First-principles data

[DFT-HSE06] In4PN2Sb (space group Pm): cell volume V = 171.7 Å³, number of atoms in the cell = 8